When interstitial Mo diffusion in zircon-type hafnium orthosilicate (+2 charge state, unpaired electrons: 2) is calculated with DFT (r2SCAN), the [0 0 1] migration barrier is 1.10 eV and the 3D migration energy E<sub>m</sub> (upper bound) is 3.48 eV. We ran DFT-PBEsol on hexagonal PtLaP (P6<sub>3</sub>/mmc) (with the lattice vectors of LaPtAs) (remark: doubtful) and found that its room-temperature resistivity is 64.7 uOhm cm. When TiAuZnAl (Pmmm) is calculated with DFT (r2SCAN), the volume-normalised absorption cross-section of a small spherical particle in water over 400–700 nm is 18 μm²/μm³ and the volume-normalised absorption cross-section of a small spherical particle in water over 700–1350 nm is 5.8 μm²/μm³. We ran DFT (r2SCAN) on rhombohedral ZrYAs<sub>2</sub> (R-3m) (remark: metallic, and in good metals electrons carry most of the heat) and found that its electronic contribution to the thermal conductivity at 300 K (Wiedemann–Franz law) is 27 W/m-K, its Pugh's ratio B/G is 1.60, its P-wave velocity V<sub>P</sub> is 5.53 km/s, its transverse elastic wave velocity v<sub>t</sub> is 3.23 km/s, its average elastic wave velocity v<sub>m</sub> is 3.58 km/s, its Θ<sub>D</sub> is 379 K and its κ<sub>min</sub> is 0.84 W/m-K. We ran DFT (r2SCAN) on ScAl3N4 (Amm2) and found that its magnetic moment per atom is 0.00 μ_B/atom. When orthorhombic HgNaAsO<sub>4</sub> (Cmcm) is calculated with hybrid DFT (HSE06), the calculated band gap is 2.95 eV. When rhombohedral ZnIrNi<sub>2</sub>Sc<sub>4</sub> (R-3m) is calculated with DFT (r2SCAN), the compression modulus is 117 GPa. We ran hybrid DFT (HSE06) on the point defect C<sub>P</sub> in defect zincblende Si<sub>3</sub>P<sub>4</sub> and found that its ε(0/-) − E<sub>v</sub> is 0.52 eV and its E<sub>c</sub> − ε(0/-) is 0.49 eV. When SrFe2Se4 (I4/m) (+1.6% biaxial strain in the (001) plane) is calculated with PBEsol+DMFT, the maximum dynamically screened moment of a d shell in the paramagnetic state is 1.104 Bohr magnetons, the max. d-shell μ<sub>inst</sub> is 2.094 Bohr magnetons and the QP mass enhancement is 2.352. When Co2Mn3O8 (Pmn21) (at 600 K) is calculated with r2SCAN+U, the phonon frequency below which 50% of the heat is carried for a grain size of 100 nm is 98 1/cm and the phonon frequency below which 90% of the heat is carried for a grain size of 100 nm is 244 1/cm. We ran r2SCAN + SOC on tetragonal Ga<sub>5</sub>Yb (I4/mmm) (remark: The undoped crystal's own electrons and holes change the coefficient by 10 μV/K or more up to 10²¹ per cm³ at 300 K, up to 10²¹ at 600 K and up to 10²¹ at 900 K, and the second set's often at heavier doping and lower temperature too. Those values, of which some even have their sign reversed, hang on the overlap, and on giving electrons and holes the same relaxation time. r2SCAN can close a real gap) and found that its intrinsic thermopower at 300 K is -26 μV K⁻¹, its intrinsic thermopower at 600 K is -32 μV K⁻¹ and its intrinsic thermopower at 900 K is -30 μV K⁻¹. We ran the study of adsorption in HSE06+D4 (starting from r2SCAN's structures) on the (102) face of tetragonal AlZn<sub>2</sub>CuS<sub>4</sub> (I-42m) (slab: large) and found that its adsorption energy E<sub>ads</sub> of CO calculated using HSE06 with the D4 dispersion correction is -0.71 eV. When Hg 4f7/2 core electrons in tetragonal ordered Hg<sub>0.5</sub>Cd<sub>0.5</sub>Te (P-4m2) is calculated with hybrid DFT (HSE06), the binding energy E<sub>B</sub> (E<sub>VBM</sub> = 0) is 98.51 eV. We ran DFT-PBEsol on orthorhombic Ni<sub>2</sub>Co<sub>3</sub>Fe<sub>3</sub> (Fmmm) (with the lattice vectors of Fe<sub>3</sub>Co<sub>3</sub>Pd<sub>2</sub>) and found that its calculated band gap is 0.00 eV. When monoclinic YLa<sub>2</sub>Ca<sub>3</sub>Te<sub>6</sub> (C2/m) is calculated with r2SCAN+rVV10, the worst-axis resistivity scaling figure of merit ρ<sub>0</sub> × λ is 37.8 ×10⁻¹⁶ Ω m². We ran DFT (r2SCAN) on the (001) face of monoclinic Ag<sub>4</sub>Cu<sub>2</sub>Ba<sub>3</sub> (C2/m) (Ag termination above Ba) and found that its isotropic part of the surface stress tensor (positive for tension) is 0.3 N/m. When orthorhombic HfMn<sub>3</sub>SrN<sub>5</sub> (Cmcm) is calculated with hybrid DFT (HSE06), the calculated band gap is 0.45 eV. We ran r2SCAN+rVV10 on monoclinic C<sub>11</sub>H<sub>11</sub>N<sub>3</sub>O (P2<sub>1</sub>) and found that its principal component of the electric field gradient at the oxygen site is -12.5 ×10²¹ V/m², its electric field gradient asymmetry η at the oxygen nucleus is 0.84, its absolute value of eQV_zz/h at the oxygen nucleus is 7.71 MHz and its O NQR frequency ν<sub>NQR</sub> (highest line) is 2.09 MHz. We ran hybrid DFT (HSE06) on orthorhombic rubidium tetracyanoplatinate(II) (Rb<sub>2</sub>Pt(CN)<sub>4</sub>) (Imma) and found that its electronic dielectric constant is 2.49, its refractive index is 1.58, its n<sub>max</sub> − n<sub>min</sub> is 0.104, its sub-bandgap reflectance is 0.050 and its clamped-ion polarisability is 18.4 Å³ per formula unit. We ran hybrid DFT (HSE06) on orthorhombic gold(II) fluoride (AuF<sub>2</sub>) (Immm) and found that its calculated smallest direct band-gap energy E<sub>g</sub>,dir is 2.82 eV and its calculated SOC-corrected band gap is 2.56 eV. We ran DFT (r2SCAN) on tetragonal PtIrLaGe<sub>2</sub> (P4/nmm) and found that its volume-normalised absorption cross-section of a small spherical particle in water over 400–700 nm is 16 μm²/μm³ and its volume-normalised absorption cross-section of a small spherical particle in water over 700–1350 nm is 6.0 μm²/μm³. We ran WC on trigonal Cu<sub>3</sub>YSb<sub>2</sub> (P-3m1) and found that its density of electronic states g(E) within roughly 0.2 eV on either side of the Fermi level is 0.128 states/eV per atom. When Nb on F-terminated diamond(110) is calculated with r2SCAN with HSE06 band edges (remark: this method failed its lab check), the barrier height Φ<sub>Bn</sub> is 0.73 eV and the barrier height Φ<sub>Bp</sub> is 4.56 eV. We ran r2SCAN+rVV10 with HSE06 band edges on hexagonal sodium arsenide (0001) on a cubic indium phosphide (111)B substrate and found that its band offset VBM(Na<sub>3</sub>As) − VBM(InP) is 0.793 eV and its band offset CBM(Na<sub>3</sub>As) − CBM(InP) is 0.128 eV. When orthorhombic W<sub>6</sub>TaTi (Amm2) is calculated with DFT (r2SCAN), the cell volume per atom is 16.1 Å³ per atom. We ran r2SCAN+U on cubic MnBa<sub>2</sub>TeO<sub>6</sub> (Fm-3m) and found that its average partial charge on barium by Bader partitioning is 1.60 e, its average partial charge on manganese by Bader partitioning is 1.60 e, its average partial charge on tellurium by Bader partitioning is 3.35 e and its average partial charge on oxygen by Bader partitioning is -1.36 e. We ran DFT (r2SCAN) on cubic dicalcium nitride hydride (Ca<sub>2</sub>NH) (Fd-3m) (at a temperature of 300 K) and found that its median mean free path Λ of thermal energy carriers is 69 nm, its median phonon group velocity (heat-carrying modes) is 3.8 km/s and its median phonon scattering time for heat-carrying modes is 13 ps. We ran DFT (r2SCAN) on Li4YSbO6 (C2) and found that its hole effective mass at 4° from [101] is 1.9 m₀, its hole effective mass at 6° from [10−1] is 8.7 m₀ and its hole effective mass along the b axis is 12 m₀. We ran DFT (r2SCAN) on orthorhombic silver sulfobromide (Ag<sub>3</sub>SBr) (Cmcm) and found that its mass density is 6.42 g/cc. We ran DFT (r2SCAN) on Mo<sub>6</sub>TbSe<sub>8</sub> Chevrel phase and found that its imaginary part of the dielectric constant due to interband transitions at 3 eV is 13 and its imaginary part of the dielectric constant due to interband transitions at 5 eV is 13. When cubic Bi<sub>4</sub>Sr<sub>12</sub>PN<sub>3</sub> (Im-3m) is calculated with r2SCAN+rVV10 (remark: has imaginary modes), the phonon ω<sub>min</sub> (imaginary modes negative) is -18 1/cm, the max. phonon frequency is 439 1/cm and the frequency of the highest longitudinal optical (LO) mode at the Γ point is 430 1/cm. We ran r2SCAN with HSE06 band edges on the point defect V<sub>O</sub> in calcium ferrite-type strontium indium oxide (growth environment most conducive to this defect, lattice site 4c (0.48, 0.25, 0.28)) (remark: further charges may be stable) and found that its formation energy with the Fermi level at midgap is -0.41 eV.